Q: What does PBEsol give for Co3FePdNi3 (P4mm, no. 99)?
A: The cell volume V (8 atoms) is 88.96 Å³.

Q: What does PBEsol give for GdCoNi4 (Cmmm)?
A: The conventional cell volume is 157.8 Å³ and the number of formula units Z is 2.

Task: estimate the PBEsol result for VPd2Cu (I4/mmm, no. 139).
Answer: cell volume V (Z = 2) 106.7 Å³ and volume per atom 13.33 Å³

Q: What does PBEsol give for AlTaO4 (P-42_1m, no. 113)?
A: The volume of the unit cell (Z = 2) is 127.6 Å³.

Q: What does optB88-vdW give for berndtite (SnS2) (P-3m1, no. 164)?
A: The unit-cell volume (Z = 1) is 70.44 Å³.

Q: What does BEEF-vdW give for Ta2MoWSi2C6 (Cm)?
A: The unit cell volume is 300.7 Å³, the number of atoms in the cell is 24 and the volume per atom is 12.53 Å³.

Q: What does PBEsol give for HfGeTi2O8 (I-4m2, no. 119)?
A: The unit-cell volume is 276.5 Å³ and the number of atoms in the cell is 24.

Task: estimate the PBEsol result for CoAu (P4/mmm).
Answer: unit cell volume 28.14 Å³, number of formula units Z 1 and volume per atom 14.07 Å³

Q: What does r²SCAN give for Li4HgGe2O7 (Cc, no. 9)?
A: The unit cell volume is 640.1 Å³, the number of formula units Z is 4 and the volume per atom is 11.43 Å³.

Task: estimate the r²SCAN result for 1T-PtTe2.
Answer: unit-cell volume (Z = 1) 77.71 Å³

Q: What does MACE-MPA-0 (machine-learned potential) give for BiNbO4 (C2/c)?
A: The cell volume (24 atoms) is 325.9 Å³.

Task: estimate the MACE-MPA-0 (machine-learned potential) result for GdGa3O6 (C2/m, no. 12).
Answer: unit cell volume (20 atoms) 257.1 Å³